1. YbGeF7 (P21): r²SCAN shifted to the HSE06 gap optical absorption edge at 1 μm⁻¹ (direct transitions only) 6.27 eV, theoretical absorption onset relative to the band gap 0.00 eV, optical absorption edge at 10 μm⁻¹ (direct transitions only) 12.67 eV, direct-transition absorption coefficient α(589 nm) 0.00 per μm, photovoltaic efficiency limit of a 0.5 μm film from direct optical transitions 0.0 %
2. Fr₃UBr₆ (#14): r²SCAN+U occupation n_6d per U atom 1.7, occupation n_5f per U atom 3.2, normalized first moment of the occupied U 5f projected density of states about the VBM -0.07 eV, occupation n_4p per Br atom 5.6, normalized first moment of the occupied Br 4p projected density of states about the VBM -3.19 eV
3. amorphous Ta53Nb47 oxide: r²SCAN+rVV10 (remark: a learned potential made the glass; the cells have voids) electronic contribution to the dielectric constant 4.12, static permittivity ε_s 19.7
4. hexagonal gadolinia, -3.6% biaxial strain in the (10-10) plane: HSE06 lowest zone-center optical phonon frequency (negative if imaginary) 109.8 cm⁻¹
5. LuSbO₄ (#14), on the lattice of LuBiO4: DD-RSH-CAM theoretical smallest valence-to-conduction band gap at the same k-point 5.033 eV
6. CaScAs (I4/mmm): r²SCAN average partial charge on calcium by Bader partitioning 1.35 e, average partial charge on scandium by Bader partitioning 0.79 e, average partial charge on arsenic by Bader partitioning -2.15 e
7. Hf₂TeS₆ (#12), tellurium vacancy (V_Te), in the growth that favours it most: r²SCAN+rVV10 with HSE06 band edges midgap formation energy 1.83 eV
8. BaMn₂Sb₂ (#139), (103) facet: r²SCAN+rVV10 VBM depth below vacuum 3.96 eV
9. Y₃Cu₃Ga (#12): r²SCAN density of states at the Fermi energy 0.74 per eV per atom
10. α-lead(IV) oxide (#60): r²SCAN B_0 125 GPa [measured: bulk modulus 141 GPa (II)]
11. LiTlS (#129), antisite thallium on the lithium sublattice (Tl_Li): r²SCAN+rVV10 with HSE06 band edges ZPL energy for hole capture by the 0 charge state 0.85 eV, lattice reorganization energy λ (h⁺ capture, initial q = 0) 0.61 eV, average phonon energy for hole capture in charge state 0 19 meV, crossing-point barrier for nonradiative multiphonon hole capture by the center in charge state 0 0.02 eV
12. indium(III) oxide (#194): r²SCAN ΔE_f -1.75 eV per atom [measured: In2O3 (Ia-3): formation enthalpy -925.27 kJ/mol (298 K)]
13. AuIn₂S₃Cl (#166): HSE06 theoretical band gap E_g 1.04 eV
14. alpha-copper(II) pyrophosphate: r²SCAN C46 22.8 GPa
15. mercury(II) bromide (#164), two-dimensional (2D) nanosheet, 3 layers: HSE06+D3 cleaving energy 0.15 J m⁻²
16. CsAuBr4 (C2/c): r²SCAN+rVV10 occupation n_5p per Cs atom 6.0, normalized first moment of the occupied Cs 5p projected density of states about the VBM -6.36 eV, occupation n_5d per Au atom 9.2, normalized first moment of the occupied Au 5d projected density of states about the VBM -3.71 eV, occupation n_4p per Br atom 5.4, normalized first moment of the occupied Br 4p projected density of states about the VBM -1.36 eV
17. Tl₂Mn₂O₇ (#227), at 600 K: r²SCAN+U median free path of the heat carriers 2.6 nm, median group velocity of heat-carrying phonons 2.7 km/s, median τ_ph (heat carriers) 1.6 ps
18. I-42d CuInS2(101) on P63/mmc WS2(0001): r²SCAN+rVV10 work of separation per unit area 0.214 J m⁻², shortest nearest-neighbour distance across the interface 2.35 Å, interface dipole barrier 0.499 eV
19. beta-zinc tetraborate: LDA theoretical band gap E_g 5.50 eV
20. AlAsS₄ (#23): r²SCAN powder d_eff 8.89 pm/V, max. d_SHG (all polarizations parallel) 12.1 pm/V, Miller coefficient 0.251 pm/V
21. KNa₃TcO₅ (#12): r²SCAN Neel temperature 10 K, magnetic transition temperature from mean-field theory (MFT) 17 K, Θ_CW -16 K, width of the magnon spectrum 8.9 meV, speed of the fastest magnons 5.7 km/s, min. magnon speed 1.1 km/s
22. BaAl₂(P₂O₇)₂ (#2): r²SCAN average phonon frequency of the Ba atoms 92 cm⁻¹, average phonon frequency of the Al atoms 413 cm⁻¹, average phonon frequency of the P atoms 661 cm⁻¹, average phonon frequency of the O atoms 549 cm⁻¹
23. Cd₃Zn₄S₆Se (#160): r²SCAN ΔE_f -0.87 eV per atom
24. Ga₄SiO₈ (#12), fluorine substitutional on oxygen (F_O), site 4i at 0.15 0 0.21, in the growth that favours it most: r²SCAN with HSE06 band edges defect formation energy of the +1 charge state for E_F at the valence band edge -2.69 eV, defect formation energy of the 0 charge state for E_F at the valence band edge 1.87 eV
25. Li2C6H4O8S2·2H2O (P-1), Li vacancy, in equilibrium with the phases into which the crystal would decompose: r²SCAN+rVV10 with HSE06 band edges (remark: further charges may be stable) midgap formation energy 0.49 eV
26. Nd₂Pt₂O₇ (#227), at 300 K: r²SCAN κ_L 15 W/m-K, phonon thermal conductivity of the isotopically pure crystal 15 W/m-K, lattice thermal conductivity κ_L for 100 nm grains 6.1 W/m-K, lattice thermal diffusivity α_L 6.0 mm²/s, heat capacity at constant volume (C_v) 2.47 MJ/(m³ K), heat-capacity-weighted phonon–phonon linewidth in per cent of frequency 1.4
27. Sr₂CuAuSb₂ (#187): r²SCAN+rVV10 density of states at the Fermi energy 0.023 per eV per atom
28. Rb₂GeSe₃ (#2): r²SCAN+rVV10 zz component of the Ge electric-field-gradient tensor in its principal axis system -7.98 ×10²¹ V/m², asymmetry parameter of the electric field gradient at Ge 0.79, magnitude of the Ge quadrupole coupling constant 37.8 MHz, highest Ge NQR frequency 5.97 MHz
29. eta-MgZn₂ (#194), neutral zinc vacancy (V_Zn), site 6h at 0.83 0.66 0.25, Zn-rich: r²SCAN unrelaxed defect formation energy 0.75 eV
30. CuNi₂S₄ (#65): r²SCAN Cu 3d partial density of states at the Fermi level per eV per Cu atom 0.26, Ni 3d partial density of states at the Fermi level per eV per Ni atom 0.24, S 3p partial density of states at the Fermi level per eV per S atom 0.27
31. CdGa4As4S (R3m), temperature: 300, mass of: Cd, mass: 200.6: Boltzmann equation in r²SCAN, with Cd's mass set to 200.6 relative coherence contribution to the lattice thermal conductivity at 300 K (BTE, r2SCAN, one element's mass changed) 1.00 %, 4-phonon to total scattering rate ratio τ_4ph⁻¹/τ_tot⁻¹ for heat-carrying modes with one element's mass rescaled (phonon BTE, r2SCAN, 300 K) 12.0 %, κ-weighted median phonon MFP at 300 K with mass substitution on one element (Boltzmann transport, r2SCAN meta-GGA) 62.9 nm, r2SCAN phonon thermal conductivity in the a direction at 300 K from Boltzmann transport theory with one element's mass artificially altered 16.84 W/m-K, κ_L along b at 300 K (r2SCAN, phonon BTE, modified mass for one element) 16.84 W/m-K, κ_L along c at 300 K (r2SCAN BTE, mass of one atomic species changed) 5.15 W/m-K
32. EuMnBi2 (I4/mmm): r²SCAN+rVV10 density of states at the Fermi energy 0.21 per eV per atom